Computed values

crystal & symmetry & functional & volume of the conventional unit cell (Z = 4) [Å³] & volume per atom [Å³] \\
\hline
Cu$_{2}$AuIn & F$\bar{4}$3m & PBEsol & 245.1 & 15.32 \\